Simulation summary

HSE06 hybrid DFT run on MgPo in Fm-3m, no. 225 (remark: without spin-orbit coupling) finished: calculated band gap = 0.47 eV